Task: estimate the DFT-PBEsol result for coesite (SiO₂).
Answer: cell volume (Z = 16) 555.6 Å³

Task: estimate the DFT (r2SCAN) result for K₃LaSb₂ (P2₁/m, #11).
Answer: cell volume 471.1 Å³ and number of atoms in the cell 12

Q: What does DFT (r2SCAN) give for CrGa4Ge (I4/mcm)?
A: The cell volume (Z = 4) is 417.4 Å³.

Task: estimate the r2SCAN+rVV10 result for ZrWS₅ (Pmn2₁, #31).
Answer: cell volume (14 atoms) 281.3 Å³

Q: What does DFT (r2SCAN) give for BaAlInSe2Te2 (Ama2)?
A: The cell volume is 964.7 Å³ and the number of formula units Z is 4.

Task: estimate the DFT (r2SCAN) result for Mo2Si (P6222).
Answer: cell volume 259.6 Å³ and number of formula units Z 6

Task: estimate the hybrid DFT (HSE06) result for W₂IrRh (P4/mmm, #123).
Answer: cell volume (4 atoms) 58.34 Å³ and volume per atom 14.59 Å³

Q: What does PET-OMAD-S (machine-learned potential) give for FeB-type TiB?
A: The cell volume (8 atoms) is 83.23 Å³ and the volume per atom is 10.40 Å³.

Task: estimate the vdW-DF-cx result for zinc-blende GaP (F-43m).
Answer: cell volume 162.5 Å³, number of atoms in the cell 8 and volume per atom 20.31 Å³

Q: What does DFT (r2SCAN) give for Hf₂ZrAu (P4/mmm, #123)?
A: The cell volume is 83.96 Å³, the number of formula units Z is 1 and the volume per atom is 20.99 Å³.

Q: What does DFT (LDA) give for rock-salt PbSe (Fm-3m)?
A: The cell volume (8 atoms) is 219.5 Å³.

Q: What does DFT-PBEsol give for Ti₄Mo₃ (C2/m, #12)?
A: The cell volume (Z = 2) is 218.3 Å³ and the volume per atom is 15.59 Å³.

Q: What does DFT (r2SCAN) give for V₇Ga₂O₆ (C2/m, #12) (remark: doubtful: a missing or small moment may come from starting with too little spin, or none)?
A: The cell volume is 316.0 Å³ and the number of formula units Z is 2.

Task: estimate the rev-vdW-DF2 result for BrF3 (Cmc21).
Answer: cell volume 251.3 Å³, number of formula units Z 4 and volume per atom 15.71 Å³

Task: estimate the DFT (r2SCAN) result for CuPN₂ (R3̄m, #166).
Answer: cell volume (hexagonal axes, Z = 3) 107.4 Å³

Task: estimate the LAK result for L12 Pt3Ag (Pm-3m).
Answer: cell volume 66.49 Å³ and number of formula units Z 1

Q: What does DFT (r2SCAN) give for BaAl₂Te₄ (P4/nbm, #125)?
A: The cell volume is 504.6 Å³, the number of formula units Z is 2 and the volume per atom is 36.04 Å³.

Task: estimate the DFT (r2SCAN) result for CdP₂O₆ (P3̄1m, #162).
Answer: cell volume (9 atoms) 87.52 Å³ and volume per atom 9.724 Å³

Q: What does r2SCAN+U give for La3WO7 (P21/m)?
A: The cell volume is 326.9 Å³, the number of formula units Z is 2 and the volume per atom is 14.86 Å³.

Task: estimate the TM result for MgInSnAs (P4mm).
Answer: cell volume 90.70 Å³, number of atoms in the cell 4 and volume per atom 22.67 Å³

Q: What does DFT (r2SCAN) give for NaLuRhSb (Imm2, #44)?
A: The cell volume is 151.4 Å³, the number of atoms in the cell is 8 and the volume per atom is 18.92 Å³.

Task: estimate the DFT-PBEsol result for Ti₃Sb (Pm3̄m, #221).
Answer: cell volume (Z = 1) 68.95 Å³ and volume per atom 17.24 Å³

Q: What does PET-OMAD-S (machine-learned potential) give for Rh₅Pt (P4/mmm, #123)?
A: The cell volume is 82.37 Å³ and the number of atoms in the cell is 6.

Task: estimate the PET-OMat-S+D3(BJ) (machine-learned potential) result for CsRb₂CdF₅ (Immm, #71).
Answer: cell volume 386.2 Å³ and number of formula units Z 2